{"compound": "Hf2K2O5", "space_group": "Pnna", "method": "r2SCAN for the defects, against the other code's G0W0 band edges", "n-type doping limit below G0W0's conduction-band bottom [eV]": 1.88}